ThSiO4 [I41/amd], at 600 K by DFT-r2SCAN => wavenumber below which vibrational modes carry 50% of the heat current 61 cm^-1, wavenumber below which vibrational modes carry 90% of the heat current 220 cm^-1
orthorhombic AlCa [Cmcm] by DFT-r2SCAN => number of electrons in occupied 3p states per Al atom 2.9, DOS-weighted average of E − EF over occupied Al 3p states -2.08 eV
trigonal ordered Ge₀.₅Si₀.₅C [P3m1] by DFT-PBEsol => density of states within about 0.4 eV of the Fermi energy 0.169 states/eV per atom
trigonal ordered Hf₀.₂₅Ti₀.₅Zr₀.₂₅N [P3m1] by DFT-r2SCAN => density of states within about 0.2 eV of the Fermi energy 0.337 states/eV per atom
orthorhombic B₈P₆SbAs [Amm2], -1.2% strain applied along the [001] axis by PET-OMAD-S (machine-learned potential) => E_strain 1.285 meV atom⁻¹, axial stress under uniaxial loading (tensile positive) -2.732 GPa
trigonal SnCu₂SrSb₂ [P3̄m1] by DFT-r2SCAN => density of states within about 0.2 eV of the Fermi energy 0.153 states/eV per atom, VRH shear modulus G 25.04 GPa, VRH-averaged elastic modulus E 65.33 GPa, C11 106.6 GPa, C12 56.45 GPa, C13 35.42 GPa
cubic Zr₃ZnO [Pm3̄m] by HSE12 => atomic volume 17.1 Å^3/atom
monoclinic BiInBa₂As [P2₁/m] by r2SCAN+rVV10 => bare plasma frequency ωpl 1.80 eV, root-mean-square Fermi velocity 3.29 ×10⁵ m/s, ρ0λ product 53.0 ×10⁻¹⁶ Ω m², ωp,min 0.67 eV, maximum Drude plasma frequency 2.43 eV, product of bulk resistivity and mean free path (ρ0λ) along the optimal axis 31.0 ×10⁻¹⁶ Ω m²